Simulation summary

DFT-r2SCAN run on Ta2O5 (Pmmn), (010) surface, 6.5 Å film finished: average nearest-neighbor distance = 1.928 Å, slab thickness d between the centres of the outermost atoms = 4.537 Å, shortest interatomic distance = 1.881 Å
DFT-PBEsol run on InBN2 (P-4m2), +1% biaxial strain in the (110) plane, other dimensions held finished: average nearest-neighbor distance = 1.787 Å, d_min(In–first shell) = 2.122 Å, longest In bond length in the first coordination shell = 2.122 Å
DFT-r2SCAN run on ordered In0.5Ga0.5S0.25Se0.75, nanosheet, +4.8% biaxial strain in its plane finished: average nearest-neighbor distance = 2.567 Å, thickness excluding van der Waals radii = 4.931 Å, d_min(Ga–first shell) = 2.555 Å, longest Ga bond length in the first coordination shell = 2.631 Å
DFT-PBE run on bcc In, (111) surface plane, 5.5 Å film finished: average nearest-neighbor distance = 3.194 Å, slab thickness d between the centres of the outermost atoms = 3.236 Å, shortest interatomic distance = 3.115 Å
PBE+D3(BJ) run on ordered GaTe0.5Se0.5 (R3m), nanosheet, 3 layers finished: average nearest-neighbor distance = 2.512 Å, thickness excluding van der Waals radii = 21.01 Å, average interlayer distance d = 8.058 Å
DFT-PBEsol run on Al3PAs2 (P3m1), +2% biaxial strain in the (10-10) plane, other dimensions held finished: average nearest-neighbor distance = 2.440 Å, d_min(Al–first shell) = 2.411 Å, longest Al bond length in the first coordination shell = 2.501 Å
DFT-PBEsol run on VCd3 (I4/mmm), on the lattice of VAl3 finished: average nearest-neighbor distance = 2.643 Å, mean Cd-site bond distance (CN = 12) = 2.736 Å
DFT-PBEsol run on InAl2P2As (I-4m2), on the lattice of InAl2P2Sb finished: average nearest-neighbor distance = 2.492 Å, mean As-site bond distance (CN = 4) = 2.526 Å